Computed values

Ag6Te2Se (C2/m), holes by HSE06+SOC → highest power factor over relaxation time (with a coefficient of at least 100 microvolt per K, 300 K) 4.2 ×10¹⁰ W/(m K² s), highest power factor over relaxation time (with a coefficient of at least 100 microvolt per K, 600 K) 15 ×10¹⁰ W/(m K² s), highest power factor over relaxation time (with a coefficient of at least 100 microvolt per K, 900 K) 32 ×10¹⁰ W/(m K² s)
cubic CuCo₄Ta (#216) by DFT (PBEsol) → volume 11.5 Å³ per atom